1. tetragonal Al₃Rh₂Mo (P4/mmm): r²SCAN cell volume (Z = 1) 83.05 Å³
2. monoclinic Sn₄STe₃ (C2/m): r2SCAN+rVV10 conventional cell volume 474.1 Å³, number of formula units Z 2, volume per atom 29.63 Å³
3. tetragonal Mg₆YLa (P4/mmm): r2SCAN+D3(BJ) volume of the conventional unit cell 198.6 Å³, number of atoms in the cell 8
4. orthorhombic copper antimony disulphide (CuSbS₂) (Pnma): HSE06+D3 cell volume (16 atoms) 315.0 Å³
5. Ba2Mg15Pd2 (R-3m): r²SCAN unit cell volume (hexagonal axes) 1414 Å³, number of formula units Z 3
6. Fe4Ni3H3 (R3): r²SCAN unit cell volume (hexagonal axes, 30 atoms) 255.3 Å³, volume per atom 8.510 Å³
7. tetragonal Cu₂NbTi₃ (P4mm): r²SCAN unit cell volume (Z = 1) 92.46 Å³
8. monoclinic GaSn₂O₆B (P2₁/c): r2SCAN+rVV10 cell volume 477.2 Å³, number of atoms in the cell 40
9. monoclinic CuTl₇F₉ (C2/m): r²SCAN unit cell volume (34 atoms) 690.5 Å³
10. monoclinic zirconium(IV) selenide (ZrSe₂) (C2/m): GFN1-xTB (tight binding) volume of the unit cell 449.6 Å³, number of atoms in the cell 18
11. rhombohedral Cr₃ScMg₂Se₈ (R-3m): r²SCAN cell volume V (hexagonal axes, Z = 3) 954.7 Å³
12. rhombohedral WTa (R-3m): MS2 conventional cell volume (hexagonal axes) 101.7 Å³, number of atoms in the cell 6
13. Rb2TeBr4I2 (C2/m): GGA-PBEsol volume of the unit cell (18 atoms) 671.7 Å³
14. Sc3HfZn4 (P4/mmm): vdW-DF volume of the conventional unit cell 152.2 Å³, number of formula units Z 1
15. Al2B3Sb5 (R3m): PET-OMat-S (machine-learned potential) volume of the conventional unit cell (hexagonal axes, Z = 3) 682.3 Å³, volume per atom 22.74 Å³
16. beta-GaInO₃: PET-OMat-S+D3(BJ) (machine-learned potential) cell volume 252.5 Å³, number of formula units Z 4, volume per atom 12.62 Å³